Computed values

Compound	Symmetry	System	Method	Remark	Result
perovskite ZnGeO$_3$	Pnma	evaluated at temperature T = 600 K	DFT (r2SCAN)	-	κ$_L$ along a in a single 100 nm grain 3.3 W/mK; b-axis lattice thermal conductivity of a single 100 nm grain 3.1 W/mK; c-axis lattice thermal conductivity of a single 100 nm grain 3.0 W/mK
Ir$_3$PtGaGe$_3$	Pm	-	DFT (r2SCAN)	-	crystal density 13.86 g/cm³; cohesive energy of the solid 5.59 eV per atom; DOS at E$_F$ 0.438 per eV per atom
Mo$_2$Cr$_3$C$_2$	C2/m	-	DFT (r2SCAN)	-	net magnetization 0.11 μ_B/atom
P63mc AlN(11-20) on Pnnm FeSe2(010)	-	-	r²SCAN+rVV10	-	separation work 0.524 J/m2; shortest interatomic distance across the interface 2.49 Å; interface dipole potential -0.233 eV
SrHfGe2O7	C2	-	DFT (r2SCAN)	-	B$_0$ 122 GPa
NaBa$_3$SiS$_3$	I$\bar{4}$3m	-	DFT (r2SCAN)	-	crystal density 3.72 g/cm³; cohesive energy of the solid 4.37 eV per atom
Mg$_5$Sb (100)	Cmmm	8.9 Å thin film	DFT (r2SCAN)	-	E$_{surf}$ 0.65 J/m2
Au (111) [Fm$\bar{3}$m] deposited on K$_2$PtS$_2$ (001) [Immm]	-	-	r²SCAN+rVV10	this method failed a lab check: work of separation	separation work 0.632 J/m2
Ho$_2$Be$_2$SiO$_7$	P$\bar{4}$2$_1$m	evaluated at temperature T = 300 K	DFT (r2SCAN)	-	lattice thermal conductivity along the a axis 6.8 W/mK; κ$_{lat}$ (b axis) 6.8 W/mK; lattice thermal conductivity κ$_l$ in the c direction 8.4 W/mK
TaOSe	P2$_1$/c	-	r²SCAN+rVV10	-	principal component of the electric field gradient at the tantalum site -13.5 ×10²¹ V/m²; tantalum electric field gradient (EFG) asymmetry parameter 0.85; magnitude of C$_Q$(Ta) 1038 MHz; position of the highest-frequency peak in the tantalum NQR spectrum 205 MHz; principal component of the electric field gradient at the oxygen site 2.64 ×10²¹ V/m²; oxygen electric field gradient (EFG) asymmetry parameter 0.42
La2Rh2Sn	C2/c	-	DFT (r2SCAN)	-	crystal density 8.51 g/cm³; signed distance to the hull of all other phases (positive above) 6 meV atom⁻¹; cohesive energy of the solid 5.27 eV per atom; DOS at E$_F$ 0.68 per eV per atom
Sr$_4$BiAsO	I4mm	evaluated at temperature T = 600 K	r²SCAN+rVV10	-	lattice thermal conductivity along the a axis 1.1 W/mK; κ$_{lat}$ (b axis) 1.1 W/mK; lattice thermal conductivity κ$_l$ in the c direction 0.80 W/mK
NiAu	P4/nmm	-	HSEsol	doubtful: the cell isn't fully relaxed	lowest zone-centre optic mode frequency (negative when imaginary) 72.66 cm-1
SrCmI4	C2/c	-	r²SCAN+rVV10	-	formation energy relative to the convex hull 37 meV atom⁻¹; cohesive energy of the solid 3.63 eV per atom; crystal density 6.27 g/cm³; net magnetic moment 0.00 μB per formula unit; DFT+SOC formation energy -1.605 eV per atom
Te$_{35}$Sb$_{33}$Ge$_{32}$ glass	-	-	r²SCAN+rVV10	a learned potential made the glass	volumetric mass density 5.73 g/cm³
Ti$_2$BiSb$_3$	Fmm2	(001) in-plane biaxial strain of +1%	GAM	-	average DOS within approximately ±0.2 eV of the Fermi level 0.466 states/eV per atom; strain energy E$_s$ 1.379 meV atom⁻¹; half-trace of the in-plane stress tensor (compression negative) 1.659 GPa
Rb$_2$Cu$_2$SeS	Amm2	-	r²SCAN+rVV10	-	principal component of the electric field gradient at the copper site -8.91 ×10²¹ V/m²; copper electric field gradient (EFG) asymmetry parameter 0.09; magnitude of C$_Q$(Cu) 47.4 MHz; position of the highest-frequency peak in the copper NQR spectrum 23.7 MHz; principal component of the electric field gradient at the selenium site 11.6 ×10²¹ V/m²; selenium electric field gradient (EFG) asymmetry parameter 1
BaGe2O5	Cmce	at 600 K	DFT (r2SCAN)	-	median MFP of heat-carrying phonons 16 nm; thermal-conductivity-weighted median phonon group velocity 2.7 km/s; median τ of heat-carrying phonons 4.9 ps
MnAl$_2$As$_3$	R3m	-	DFT (r2SCAN)	-	crystal density 4.26 g/cm³; signed distance to the hull of all other phases (positive above) 155 meV atom⁻¹; cohesive energy of the solid 3.58 eV per atom; DOS at E$_F$ 0.18 per eV per atom
I-42d CuAlTe2(001) on I-42d CdSnP2(100), fit 2	-	-	r²SCAN+rVV10	-	separation work 2.14 J/m2; shortest interatomic distance across the interface 2.22 Å
ScHf$_4$Zn$_5$	P4/mmm	-	DFT (r2SCAN)	metallic, and in good metals electrons carry most of the heat	bulk modulus divided by modulus of rigidity 2.20; longitudinal wave velocity 4.27 km/s; transverse elastic wave velocity v$_t$ 2.27 km/s; Debye-averaged speed of sound 2.54 km/s; Θ$_D$ 289 K; minimum lattice thermal conductivity 0.72 W/mK
AlZn$_3$	R$\bar{3}$m	+3% biaxial strain parallel to (0001), zero out-of-plane strain	hybrid DFT (HSE06)	doubtful: it relaxed to a cell whose proportions differ from the given one's by over 8%; without LO-TO splitting	top zone-centre optical mode 266 cm-1
Co$_5$Ni$_6$Pt	Cmmm	-	DFT (r2SCAN)	-	Fermi-level DOS including spin-orbit effects 0.74 per eV per atom; SOC-corrected cohesive energy 4.67 eV per atom
ZnAm$_6$Si$_2$S$_{14}$	P3	-	DFT (r2SCAN)	-	saturation magnetic polarisation J$_s$ 0.84 T; spin polarisation P(E$_F$) 100 %